DFT results

Task: estimate the DFT-r2SCAN result for V3GaN in Cmcm.
Answer: volume of the conventional unit cell (Z = 4) 236.8 Å³

Task: estimate the DFT-r2SCAN result for orthorhombic Re2Si in Fddd, no. 70.
Answer: conventional cell volume 653.3 Å³, number of atoms in the cell 48 and volume per atom 13.61 Å³

Q: What does OFR2 give for Zr4CuZn in P4/mmm?
A: The unit-cell volume is 116.4 Å³ and the number of formula units Z is 1.

Task: estimate the r2SCAN+SOC result for TiMo2AlC2 in P63/mmc.
Answer: unit cell volume (Z = 2) 144.9 Å³ and volume per atom 12.07 Å³